Calculated properties

compound, space group, case, method, result
CdPt₂Sr₂, Immm, -, r²SCAN, formation energy from the elements -0.81 eV atom⁻¹
BaMgF4, Cmc21, electrons, HSE06+SOC, 900 K Seebeck coefficient when doped to 1e+18 carriers per cubic centimeter -555 uV/K; 900 K Seebeck coefficient when doped to 1e+19 carriers per cubic centimeter -358 uV/K; 900 K Seebeck coefficient when doped to 1e+20 carriers per cubic centimeter -173 uV/K
AgAsIn₂Te₂, I4̄m2, -, LDA, calculated E_gap 0.00 eV
B₂CrInO₆, R3̄, -, r²SCAN+U and HSE06, highest polar longitudinal optical phonon frequency 1398 cm^-1
N₉Sn₃VZn₅, P2₁, -, "Meep, on r²SCAN with the gap of HSE06", wire-grid polarizer extinction ratio at 193 nm 36.3 dB; pass-axis transmittance of the wire grid at 193 nm 26 %
Rb4SiTe4, P42/nmc, -, r²SCAN+rVV10, average partial charge on rubidium by Bader partitioning 0.79 e; average partial charge on silicon by Bader partitioning 0.91 e; average partial charge on tellurium by Bader partitioning -1.01 e
Pd2Pt, I4/mmm, -, r²SCAN, "ω_p 7.07 eV; rms Fermi velocity ⟨v_F²⟩^(1/2) 4.58 ×10⁵ m/s; resistivity–mean free path product (ρλ) 5.52 ×10⁻¹⁶ Ω m²; min. plasma freq. 6.85 eV; ω_p,max 7.17 eV; ρλ product along the best axis 5.32 ×10⁻¹⁶ Ω m²"
Ga₅La₂Pt₄, Fmmm, -, r²SCAN, mean imaginary part of the interband dielectric function from 800 to 2500 nm 35
Ag₂BaS₄Zr, I222, at 300 K, r²SCAN+rVV10, median MFP of heat-carrying phonons 6.7 nm; median velocity of the phonons responsible for heat conduction 1.5 km s⁻¹; median relaxation time of heat-carrying phonons 4.5 ps
Cu₃W, P3̄, -, r²SCAN, magnetization M 0.00 Bohr magnetons per atom
Ba₂LaO₆Ta, C2/m, holes, HSE06+SOC, 600 K Seebeck coefficient when doped to 1e+18 carriers per cubic centimeter 828 uV/K; 600 K Seebeck coefficient when doped to 1e+19 carriers per cubic centimeter 629 uV/K; 600 K Seebeck coefficient when doped to 1e+20 carriers per cubic centimeter 431 uV/K; 600 K Seebeck coefficient when doped to 1e+21 carriers per cubic centimeter 235 uV/K
H₈KLaN₄, C2/c, -, r²SCAN, average partial charge on potassium by Bader partitioning 0.84 e; average partial charge on lanthanum by Bader partitioning 2.14 e; average partial charge on nitrogen by Bader partitioning -1.37 e; average partial charge on hydrogen by Bader partitioning 0.31 e